Formula & Functional & Remark & Barrier height Φ$_{Bn}$ [eV] & Barrier height Φ$_{Bp}$ [eV] \\
\hline
YScO$_3$ (001) covered by Al (110) & r2SCAN+rVV10 with HSE06 band edges & this method failed a lab check: a barrier's change between two metals on one substrate & 3.01 & 3.30 \\
LaSi on top of Si (001), with Se segregation & r2SCAN with HSE06 band edges & this method failed its lab check & 0.26 & 0.86 \\